Simulation summary

compound	space group	method	result
rhombohedral Pt6Ba2BSb	R-3m	r2SCAN meta-GGA	interband ε2 (3 eV) 9.2; interband ε2 (5 eV) 5.4
monoclinic AuCuCa2N	P21/m	r2SCAN meta-GGA	interband ε2 (0.5 eV) 14; interband ε2 (0.75 eV) 9.3; interband ε2 (1 eV) 6.3; interband ε2 (1.25 eV) 3.9; interband ε2 (1.5 eV) 5.8; interband ε2 (2 eV) 9.8
tetragonal Al3AuPd4La2	P-4m2	r2SCAN meta-GGA	interband ε2 (0.5 eV) 122; interband ε2 (0.75 eV) 53; interband ε2 (1 eV) 32; interband ε2 (1.25 eV) 22; interband ε2 (1.5 eV) 16; interband ε2 (2 eV) 11
orthorhombic ReSm2C2	Pnma	r2SCAN meta-GGA	interband ε2 (0.5 eV) 29; interband ε2 (0.75 eV) 24; interband ε2 (1 eV) 19; interband ε2 (1.25 eV) 19; interband ε2 (1.5 eV) 19; interband ε2 (2 eV) 14
monoclinic Ga3Zn8Ba3	C2/m	r2SCAN meta-GGA	interband ε2 (3 eV) 13; interband ε2 (5 eV) 4.5
Ti4Sb3	I-43d	r2SCAN meta-GGA	interband ε2 (0.5 eV) 59; interband ε2 (0.75 eV) 39; interband ε2 (1 eV) 38; interband ε2 (1.25 eV) 28; interband ε2 (1.5 eV) 17; interband ε2 (2 eV) 15
tetragonal Rh2ScSi2	I4/mmm	r2SCAN meta-GGA	interband ε2 (3 eV) 11; interband ε2 (5 eV) 7.9
orthorhombic Zr3MgN	Pmmm	r2SCAN meta-GGA	interband ε2 (0.5 eV) 32; interband ε2 (0.75 eV) 31; interband ε2 (1 eV) 26; interband ε2 (1.25 eV) 29; interband ε2 (1.5 eV) 29; interband ε2 (2 eV) 22